Calculated properties

Y2Co5B4 (Fmmm) by r2SCAN → volumetric mass density 6.96 g/cm3, energy above the convex hull of competing phases 24 meV/atom, cohesion energy 5.60 eV atom⁻¹, N(E_F) 0.29 per eV per atom
Ca4LaAg3 (I4/mcm) by r2SCAN → volumetric mass density 4.33 g/cm3, energy above the convex hull of competing phases 14 meV/atom, cohesion energy 2.84 eV atom⁻¹, N(E_F) 0.55 per eV per atom
ThPaPt2 (P2_1/c) by r2SCAN → volumetric mass density 15.03 g/cm3, energy above the convex hull of competing phases 26 meV/atom, cohesion energy 7.03 eV atom⁻¹, N(E_F) 1.12 per eV per atom
Mn4NCl5 (P31m) by r²SCAN+U → volumetric mass density 2.95 g/cm3, energy above the convex hull of competing phases 66 meV/atom
CsCl-type ZrRu by r2SCAN → volumetric mass density 9.22 g/cm3, energy above the convex hull of competing phases -218 meV/atom, cohesion energy 6.71 eV atom⁻¹, N(E_F) 0.23 per eV per atom
Cr2TeSeI (Pnma) by r2SCAN → volumetric mass density 4.79 g/cm3, cohesion energy 3.19 eV atom⁻¹
CaCr2O4 (Fd-3m) by PBE → volumetric mass density 4.16 g/cm3, cohesion energy 5.49 eV atom⁻¹; vs observed: CaCr2O4 (phase not stated): density = 4.8 g/cm³ (pycnometry)
Li5BCH2 (P-3m1) by r2SCAN → volumetric mass density 1.11 g/cm3, energy above the convex hull of competing phases 24 meV/atom, cohesion energy 3.26 eV atom⁻¹, N(E_F) 0.12 per eV per atom
Na5Pt3B (P-62m) by r2SCAN → volumetric mass density 7.76 g/cm3, energy above the convex hull of competing phases 202 meV/atom, cohesion energy 3.29 eV atom⁻¹, N(E_F) 0.27 per eV per atom
K2Sr3O4 (P-3m1) by r2SCAN → volumetric mass density 3.43 g/cm3, energy above the convex hull of competing phases 62 meV/atom, cohesion energy 4.36 eV atom⁻¹, N(E_F) 0.10 per eV per atom
GdCu2 (Imma) by r²SCAN+rVV10 → volumetric mass density 8.93 g/cm3, energy above the convex hull of competing phases -16 meV/atom, cohesion energy 4.38 eV atom⁻¹, N(E_F) 0.65 per eV per atom
Ga2SnS5 (Imm2) by r2SCAN → volumetric mass density 3.62 g/cm3, energy above the convex hull of competing phases 43 meV/atom
Eu2SiO4 (C2/m) by r2SCAN → volumetric mass density 6.78 g/cm3, cohesion energy 6.13 eV atom⁻¹; vs observed: Eu2SiO4 (monoclinic, P21/c): density = 6.67 g/cm³ (single crystal, 293 K)
Rb2AuSb (Cmcm) by r²SCAN+rVV10 → volumetric mass density 5.56 g/cm3, energy above the convex hull of competing phases -36 meV/atom, cohesion energy 2.64 eV atom⁻¹
Sr2TaVO6 (C2/m) by PBE → volumetric mass density 6.63 g/cm3, energy above the convex hull of competing phases -19 meV/atom, cohesion energy 6.43 eV atom⁻¹, N(E_F) 0.40 per eV per atom
PbSnTe2 (R-3m) by r²SCAN+rVV10 → volumetric mass density 7.31 g/cm3, energy above the convex hull of competing phases 3 meV/atom, cohesion energy 3.28 eV atom⁻¹